DFT results

According to r²SCAN, NiO2F (C2221) (remark: doubtful: a missing or small moment may come from starting with too little spin, or none) has a ΔEf of -0.85 eV atom⁻¹.
According to r²SCAN, Zr4Ga3Ge (Pmm2) has a ΔEf of -0.79 eV atom⁻¹.
At the r2SCAN+U+rVV10 level, MgCoBr4 (C2/m) shows a ΔEf of -1.19 eV atom⁻¹.
According to r²SCAN, La2ZnGa3 (Fmmm) has a ΔEf of -0.71 eV atom⁻¹.
According to r²SCAN, HfRh7As2 (I4/mmm) has a ΔEf of -0.61 eV atom⁻¹.
At the r2SCAN+rVV10 level, Tl3SrGa3I8 (R-3m) shows a ΔEf of -0.77 eV atom⁻¹.
At the PET-MAD-S 1.6 (machine-learned potential) level, MgZrCuZn (F-43m) shows a ΔEf of -0.24 eV atom⁻¹.
According to BEEF-vdW, Ti4Co2AuIn4 (P2/m) has a ΔEf of -0.24 eV atom⁻¹.
According to HSE, Cu2MgSiS4 (I-4) has a ΔEf of -0.85 eV atom⁻¹.
According to r2SCAN+rVV10, Cs3AuSe2 (R-3c) has a ΔEf of -1.12 eV atom⁻¹.
According to r²SCAN, La2Ni2Cd (Cmmm) has a ΔEf of -0.34 eV atom⁻¹.
According to GGA-PBEsol, Ga3AlSb4 (Amm2) has a ΔEf of -0.12 eV atom⁻¹.
At the r²SCAN level, GaAlP2 (Pmc21) shows a ΔEf of -0.63 eV atom⁻¹.
According to r²SCAN, LiLa2AgO2S2 (P-4m2) has a ΔEf of -2.48 eV atom⁻¹.
At the HSE level, TiPdNiAl (F-43m) (remark: doubtful: it includes the strain energy of another functional's geometry) shows a ΔEf of -0.73 eV atom⁻¹.
At the r2SCAN+U level, ZrV2O6 (I4/mmm) shows a ΔEf of -2.77 eV atom⁻¹.
According to PET-OMat-S (machine-learned potential), Hf4Cu4Ge2Si2BiSb3 (Fmm2) has a ΔEf of -0.24 eV atom⁻¹.
At the r²SCAN level, Li2PbMgCl6 (R3) shows a ΔEf of -1.86 eV atom⁻¹.
At the r2SCAN+rVV10 level, KIBr (I4/mmm) shows a ΔEf of -1.29 eV atom⁻¹.
According to HSE, BaZnSn2 (Cmcm) (remark: doubtful: it includes the strain energy of another functional's geometry) has a ΔEf of -0.51 eV atom⁻¹.
At the r2SCAN+SOC level, In5Ga2Sb3As4 (R3m) (remark: doubtful: it includes the strain energy of another functional's geometry) shows a ΔEf of -0.29 eV atom⁻¹.
At the r²SCAN level, Ni2Ru3Ir6 (P-1) shows a ΔEf of 0.02 eV atom⁻¹.
At the r²SCAN level, Hf6ZnAl (Fm-3m) shows a ΔEf of -0.17 eV atom⁻¹.
According to LDA, Sn2Si11C (Imm2) (remark: doubtful: it includes the strain energy of another functional's geometry) has a ΔEf of 0.24 eV atom⁻¹.